First-principles data

- RbLaMgBr6 (P-31c, trigonal): r2SCAN+rVV10 absolute value of the nuclear quadrupole coupling constant of lanthanum 16.4 MHz, highest pure quadrupole resonance frequency of lanthanum 3.52 MHz, main component Vzz of the EFG tensor at Mg -0.168 ×10²¹ V/m², Mg quadrupolar asymmetry parameter ηQ 0.00, absolute value of the nuclear quadrupole coupling constant of magnesium 0.810 MHz, highest pure quadrupole resonance frequency of magnesium 0.243 MHz
- Ag2CoTi2S6 (C2/m, monoclinic): HSE calculated Eg 1.36 eV
- ScMnAl (Imma, orthorhombic): r²SCAN magnetic moment 0.00 μ_B/atom
- Ag2Ga2SeS3 (C2, monoclinic), neutral S-site vacancy, site 4c at 0.25 0.23 0.29, S-rich: r²SCAN formation energy before relaxation 3.65 eV, change in total magnetic moment 0.0 μB
- CaVSi2O6 (C2/c, monoclinic), at 300 K: r2SCAN+U lattice thermal conductivity 8.0 W m-1 K-1, κ_lat without phonon-isotope scattering 8.1 W m-1 K-1, κL at 100 nm grain size 5.8 W m-1 K-1, lattice heat diffusivity 3.3 mm²/s, isochoric heat capacity per unit volume 2.46 MJ/(m³ K), Cv-weighted anharmonic phonon linewidth as % of frequency 1.2
- SrCu2GeSe4 (I222, orthorhombic): r2SCAN + spin-orbit coupling valence-band spin splitting Δv 7 meV, spin-splitting coefficient αVB 0.36 eV Å, CB spin splitting 8 meV, SOC-induced spin-splitting parameter α (conduction band) 0.39 eV Å
- BeWMoN4 (R3m, rhombohedral): HSE calculated smallest direct gap 0.83 eV
- RbTl2ErBr6 (R3): r2SCAN+rVV10 energy separation ΔE to the next valence band 0.14 eV
- Zr2Nb2Pd (I4/mmm, tetragonal): r²SCAN average Bader volume per Zr atom 16.0 Å^3, average Bader volume per Nb atom 20.0 Å^3, average Bader volume per Pd atom 23.3 Å^3
- I-42d MgGeP2(101) on I-42d CuInSe2(110): r2SCAN+rVV10 with HSE06 band edges VBO (MgGeP2 − CuInSe2) -0.336 eV, CBO (MgGeP2 − CuInSe2) 1.01 eV
- Ag6SbAsS6 (R3, rhombohedral): r²SCAN me* in the ab plane 0.46 m₀, effective mass of electrons along the crystallographic c axis 0.45 m₀
- PdPtCuIn (Pmmm): r²SCAN average Bader volume per Pd atom 16.4 Å^3, average Bader volume per Pt atom 19.3 Å^3, average Bader volume per Cu atom 11.7 Å^3, average Bader volume per In atom 14.0 Å^3
- Sc3NiRu2Sn3 (P-62m, hexagonal): r²SCAN NN Ni–Sn separation 2.61 angstrom, NN Ru–Sn separation 2.76 angstrom, NN Sc–Ru separation 2.85 angstrom
- WCo8 (I4/mmm, tetragonal): r²SCAN slope of ln(magnetic moment) vs. ln(volume) 0.96, inverse volume compressibility 163 GPa
- FeSO4 (Pnma, orthorhombic), (100) surface, terminated by half a plane of Fe, with 3 O beneath: r2SCAN+U shift of the outer Fe atoms toward the vacuum, relative to the slab midplane -1.00 angstrom
- K4CuZn3F12 (I4/mmm): r2SCAN+U K 3p orbital occupancy per atom 6.0, band center ε_3p − E_VBM of occupied K states -11.37 eV, Cu 3d orbital occupancy per atom 9.1, band center ε_3d − E_VBM of occupied Cu states -3.52 eV, Zn 3d orbital occupancy per atom 10, band center ε_3d − E_VBM of occupied Zn states -3.92 eV
- Mg4SSe3 (Pmm2, orthorhombic): GLLB-SC electron effective mass m* 0.26 m₀
- Mg2In2Sn3 (Cmmm, orthorhombic): r²SCAN hyperbolic spectral bandwidth Δ(ħω) 0.00 eV, average interband contribution to Im(ε) in the 800–2500 nm range 77
- CBr4N2S3 (Pna21), at 2 GPa: r2SCAN+D3(BJ) cell length a 7.324 angstrom, unit-cell parameter b 12.18 angstrom, c 9.530 angstrom, density 3.562 g/cm3, mean nearest-neighbor separation 1.886 angstrom, smallest first-neighbour distance of bromine 2.216 angstrom
- Ti6O (P-31c): r²SCAN magnetic moment 0.00 μ_B/atom
- KNbO3/Ca0.5Pb0.5SnO3 on SrTiO3(001): a dielectric-dependent hybrid + spin-orbit coupling VBO (KNbO3 − Ca0.5Pb0.5SnO3) -0.936 eV, calculated Eg(KNbO3) 2.983 eV, calculated Eg(Ca0.5Pb0.5SnO3) 3.514 eV
- HgZn2Te3 (Cc), interstitial H: DD-RSH-CAM (+/−) CTL above the VBM 1.27 eV, (+/−) CTL below the CBM 0.51 eV
- Heusler Pd2ZrAl: r2SCAN0 formation energy -0.97 eV atom⁻¹
- Fe2TeSe3 (Pm, monoclinic): r²SCAN magnetic moment 0.00 μ_B/atom